| formula | space group | method | result |
|---|---|---|---|
| RuSr2H6 | Fm-3m, No. 225 | r2SCAN meta-GGA | Bader volume averaged over Sr sites 18.3 Å^3; Bader volume averaged over Ru sites 17.2 Å^3; Bader volume averaged over H sites 9.3 Å^3 |
| GaLaGe2O7 | P2_1/c, No. 14 | r2SCAN meta-GGA | Bader volume averaged over La sites 17.5 Å^3; Bader volume averaged over Ga sites 8.0 Å^3; Bader volume averaged over Ge sites 7.8 Å^3; Bader volume averaged over O sites 14.2 Å^3 |
| GaCr3CN | P-3m1, No. 164 | r2SCAN meta-GGA | Bader volume averaged over Cr sites 9.1 Å^3; Bader volume averaged over Ga sites 17.2 Å^3; Bader volume averaged over C sites 10.0 Å^3; Bader volume averaged over N sites 10.0 Å^3 |
| AlPdGd | Pnma, No. 62 | r2SCAN meta-GGA | Bader volume averaged over Gd sites 18.2 Å^3; Bader volume averaged over Pd sites 29.1 Å^3; Bader volume averaged over Al sites 13.1 Å^3 |
| HfRaS3 | Pm-3m, No. 221 | r2SCAN+rVV10 | Bader volume averaged over Ra sites 30.1 Å^3; Bader volume averaged over Hf sites 11.8 Å^3; Bader volume averaged over S sites 27.8 Å^3 |
| Rb2SrSnO4 | I-4 | r2SCAN meta-GGA | Bader volume averaged over Rb sites 27.7 Å^3; Bader volume averaged over Sr sites 19.8 Å^3; Bader volume averaged over Sn sites 14.8 Å^3; Bader volume averaged over O sites 20.7 Å^3 |
| Nb4YN6 | Cmcm, No. 63 | r2SCAN meta-GGA | Bader volume averaged over Y sites 12.0 Å^3; Bader volume averaged over Nb sites 10.6 Å^3; Bader volume averaged over N sites 11.8 Å^3 |
| Pd2RbCsO4 | Amm2, No. 38 | r2SCAN meta-GGA | Bader volume averaged over Cs sites 36.2 Å^3; Bader volume averaged over Rb sites 28.3 Å^3; Bader volume averaged over Pd sites 21.0 Å^3; Bader volume averaged over O sites 16.1 Å^3 |
| Be3Pt4Nb | P4/mmm, No. 123 | r2SCAN meta-GGA | Bader volume averaged over Nb sites 13.4 Å^3; Bader volume averaged over Pt sites 20.2 Å^3; Bader volume averaged over Be sites 1.9 Å^3 |
| ordered Ga1.5Al0.5O3 | P-1, No. 2 | r2SCAN meta-GGA | Bader volume averaged over Ga sites 7.9 Å^3; Bader volume averaged over Al sites 3.3 Å^3; Bader volume averaged over O sites 12.4 Å^3 |
| MnMg2LaN4 | Pmn2_1, No. 31 | r2SCAN meta-GGA | Bader volume averaged over La sites 20.6 Å^3; Bader volume averaged over Mg sites 5.4 Å^3; Bader volume averaged over Mn sites 8.3 Å^3; Bader volume averaged over N sites 17.6 Å^3 |
| ZnNi4Y2Ge3 | P-4m2, No. 115 | r2SCAN meta-GGA | Bader volume averaged over Y sites 14.9 Å^3; Bader volume averaged over Ni sites 14.8 Å^3; Bader volume averaged over Zn sites 14.1 Å^3; Bader volume averaged over Ge sites 17.9 Å^3 |
| Zn6Nd2Ge3 | P-62m, No. 189 | r2SCAN meta-GGA | Bader volume averaged over Nd sites 20.6 Å^3; Bader volume averaged over Zn sites 15.9 Å^3; Bader volume averaged over Ge sites 22.5 Å^3 |
| SnPbLi2Cl8 | P-1, No. 2 | r2SCAN+rVV10 | Bader volume averaged over Li sites 3.8 Å^3; Bader volume averaged over Pb sites 24.7 Å^3; Bader volume averaged over Sn sites 12.5 Å^3; Bader volume averaged over Cl sites 32.1 Å^3 |
| Sc4PTe2Se | P2/m, No. 10 | r2SCAN meta-GGA | Bader volume averaged over Sc sites 11.8 Å^3; Bader volume averaged over P sites 29.1 Å^3; Bader volume averaged over Te sites 36.7 Å^3; Bader volume averaged over Se sites 29.7 Å^3 |
| Cu3FeCmTi3O12 | R-3 | r2SCAN+U | Bader volume averaged over Cu sites 9.8 Å^3; Bader volume averaged over Fe sites 7.3 Å^3; ⟨V_Bader⟩(Cm) 15.1 Å^3; Bader volume averaged over Ti sites 6.7 Å^3; Bader volume averaged over O sites 11.2 Å^3 |
| YLiSiO4 | Pnma, No. 62 | r2SCAN meta-GGA | Bader volume averaged over Li sites 3.3 Å^3; Bader volume averaged over Y sites 12.7 Å^3; Bader volume averaged over Si sites 2.8 Å^3; Bader volume averaged over O sites 16.2 Å^3 |
| Y3Au2Al3 | P-62m | r2SCAN meta-GGA | Bader volume averaged over Y sites 15.9 Å^3; Bader volume averaged over Au sites 30.2 Å^3; Bader volume averaged over Al sites 23.8 Å^3 |
| V6Mo | C2/m | r2SCAN meta-GGA | Bader volume averaged over V sites 12.7 Å^3; Bader volume averaged over Mo sites 19.3 Å^3 |
| CdPrAsO | P4/nmm, No. 129 | r2SCAN meta-GGA | Bader volume averaged over Pr sites 19.2 Å^3; Bader volume averaged over Cd sites 19.4 Å^3; Bader volume averaged over As sites 29.6 Å^3; Bader volume averaged over O sites 13.9 Å^3 |
| RuV2Zr2 | I4/mmm, No. 139 | r2SCAN meta-GGA | Bader volume averaged over Zr sites 15.0 Å^3; Bader volume averaged over V sites 16.7 Å^3; Bader volume averaged over Ru sites 22.9 Å^3 |
| Ca5Si2Bi2 | Cmce, No. 64 | r2SCAN+rVV10 | Bader volume averaged over Ca sites 15.6 Å^3; Bader volume averaged over Si sites 39.0 Å^3; Bader volume averaged over Bi sites 51.8 Å^3 |
| AlMn2O4 | Pnma, No. 62 | r2SCAN+U | Bader volume averaged over Mn sites 9.1 Å^3; Bader volume averaged over Al sites 3.6 Å^3; Bader volume averaged over O sites 14.1 Å^3 |
| Nb5Si | Cmmm, No. 65 | r2SCAN meta-GGA | Bader volume averaged over Nb sites 16.9 Å^3; Bader volume averaged over Si sites 18.9 Å^3 |
| RhPTe | P21/c | r2SCAN meta-GGA | Bader volume averaged over Rh sites 16.5 Å^3; Bader volume averaged over P sites 17.0 Å^3; Bader volume averaged over Te sites 24.3 Å^3 |
| EuLaTe2 | R-3m, No. 166 | r2SCAN+rVV10 | Bader volume averaged over La sites 24.8 Å^3; Bader volume averaged over Eu sites 21.7 Å^3; Bader volume averaged over Te sites 44.3 Å^3 |
| Ga6Ti | P6_3/mmc, No. 194 | r2SCAN meta-GGA | Bader volume averaged over Ti sites 10.7 Å^3; Bader volume averaged over Ga sites 18.0 Å^3 |
| Sn4Au5Sb | R-3m, No. 166 | r2SCAN meta-GGA | Bader volume averaged over Au sites 25.2 Å^3; Bader volume averaged over Sn sites 20.4 Å^3; Bader volume averaged over Sb sites 22.7 Å^3 |
| KRbCs2I4 | P2/m, No. 10 | r2SCAN+rVV10 | Bader volume averaged over Cs sites 41.9 Å^3; Bader volume averaged over Rb sites 30.6 Å^3; Bader volume averaged over K sites 24.1 Å^3; Bader volume averaged over I sites 64.1 Å^3 |
| IrNaIO6 | P312, No. 149 | r2SCAN meta-GGA | Bader volume averaged over Na sites 8.6 Å^3; Bader volume averaged over Ir sites 12.4 Å^3; Bader volume averaged over I sites 9.6 Å^3; Bader volume averaged over O sites 14.6 Å^3 |
| SrIrInGa | R3m | r2SCAN meta-GGA | Bader volume averaged over Sr sites 20.7 Å^3; Bader volume averaged over Ir sites 29.8 Å^3; Bader volume averaged over In sites 28.1 Å^3; Bader volume averaged over Ga sites 18.4 Å^3 |
| Os2Th | Fd-3m, No. 227 | r2SCAN meta-GGA | Bader volume averaged over Th sites 19.4 Å^3; Bader volume averaged over Os sites 18.8 Å^3 |